Q: What does r2SCAN+U give for rhombohedral CrMn3La3SrO12 (R3)?
A: The square root of the c-axis mean-square displacement (MSD) of Cr at 298 K is 0.055 angstrom, the rms thermal displacement of Cr atoms normal to the c axis at 298 K is 0.054 angstrom, the square root of the c-axis mean-square displacement (MSD) of O at 298 K is 0.097 angstrom and the rms thermal displacement of O atoms normal to the c axis at 298 K is 0.087 angstrom.

Q: What does r2SCAN+rVV10 give for monoclinic C2H3O7PU (P21/c)?
A: The √⟨u_a²⟩ of C at 298 K is 0.132 angstrom, the RMS atomic displacement (C, b axis, 298 K) is 0.111 angstrom, the square root of the c-axis mean-square displacement (MSD) of C at 298 K is 0.114 angstrom, the √⟨u_a²⟩ of P at 298 K is 0.071 angstrom, the RMS atomic displacement (P, b axis, 298 K) is 0.078 angstrom and the square root of the c-axis mean-square displacement (MSD) of P at 298 K is 0.111 angstrom.

Q: What does r2SCAN meta-GGA give for orthorhombic USm2S5 (Pnma)?
A: The √⟨u_a²⟩ of Sm at 298 K is 0.085 angstrom, the RMS atomic displacement (Sm, b axis, 298 K) is 0.083 angstrom, the square root of the c-axis mean-square displacement (MSD) of Sm at 298 K is 0.084 angstrom, the √⟨u_a²⟩ of U at 298 K is 0.084 angstrom, the RMS atomic displacement (U, b axis, 298 K) is 0.069 angstrom and the square root of the c-axis mean-square displacement (MSD) of U at 298 K is 0.077 angstrom.

Task: estimate the r2SCAN meta-GGA result for monoclinic Pb2SeO4F2 (C2/c).
Answer: √⟨u_a²⟩ of O at 298 K 0.138 angstrom, RMS atomic displacement (O, b axis, 298 K) 0.137 angstrom, square root of the c-axis mean-square displacement (MSD) of O at 298 K 0.133 angstrom, √⟨u_a²⟩ of F at 298 K 0.152 angstrom, RMS atomic displacement (F, b axis, 298 K) 0.146 angstrom and square root of the c-axis mean-square displacement (MSD) of F at 298 K 0.129 angstrom

Q: What does r2SCAN meta-GGA give for monoclinic strontium metaphosphate (P21/c)?
A: The √⟨u_a²⟩ of O at 298 K is 0.110 angstrom, the RMS atomic displacement (O, b axis, 298 K) is 0.117 angstrom and the square root of the c-axis mean-square displacement (MSD) of O at 298 K is 0.121 angstrom.

Task: estimate the r2SCAN+U result for trigonal ZrNiTeO6 (P-31c).
Answer: square root of the c-axis mean-square displacement (MSD) of O at 298 K 0.080 angstrom and rms thermal displacement of O atoms normal to the c axis at 298 K 0.078 angstrom

Q: What does r2SCAN+U give for trigonal CrInCu2O4 (P-3m1)?
A: The square root of the c-axis mean-square displacement (MSD) of O at 298 K is 0.068 angstrom and the rms thermal displacement of O atoms normal to the c axis at 298 K is 0.078 angstrom.

Task: estimate the r2SCAN meta-GGA result for monoclinic Ga2BaGe2O8 (P21/c).
Answer: √⟨u_a²⟩ of Ge at 298 K 0.082 angstrom, RMS atomic displacement (Ge, b axis, 298 K) 0.078 angstrom, square root of the c-axis mean-square displacement (MSD) of Ge at 298 K 0.086 angstrom, √⟨u_a²⟩ of O at 298 K 0.111 angstrom, RMS atomic displacement (O, b axis, 298 K) 0.111 angstrom and square root of the c-axis mean-square displacement (MSD) of O at 298 K 0.116 angstrom

Task: estimate the r2SCAN meta-GGA result for orthorhombic PtSr2H6 (Cmce).
Answer: √⟨u_a²⟩ of H at 298 K 0.157 angstrom, RMS atomic displacement (H, b axis, 298 K) 0.175 angstrom and square root of the c-axis mean-square displacement (MSD) of H at 298 K 0.175 angstrom

Q: What does r2SCAN+U give for tetragonal Mn2CaSr3O8 (P4mm)?
A: The square root of the c-axis mean-square displacement (MSD) of O at 298 K is 0.085 angstrom and the rms thermal displacement of O atoms normal to the c axis at 298 K is 0.087 angstrom.

Q: What does r2SCAN+U give for trigonal FeBiSbO6 (P312)?
A: The square root of the c-axis mean-square displacement (MSD) of Bi at 298 K is 0.065 angstrom, the rms thermal displacement of Bi atoms normal to the c axis at 298 K is 0.069 angstrom, the square root of the c-axis mean-square displacement (MSD) of Fe at 298 K is 0.081 angstrom, the rms thermal displacement of Fe atoms normal to the c axis at 298 K is 0.062 angstrom, the square root of the c-axis mean-square displacement (MSD) of Sb at 298 K is 0.068 angstrom and the rms thermal displacement of Sb atoms normal to the c axis at 298 K is 0.056 angstrom.

Q: What does r2SCAN meta-GGA give for rhombohedral KZn2BO3Cl2 (R32)?
A: The square root of the c-axis mean-square displacement (MSD) of O at 298 K is 0.192 angstrom, the rms thermal displacement of O atoms normal to the c axis at 298 K is 0.092 angstrom, the square root of the c-axis mean-square displacement (MSD) of Cl at 298 K is 0.146 angstrom and the rms thermal displacement of Cl atoms normal to the c axis at 298 K is 0.198 angstrom.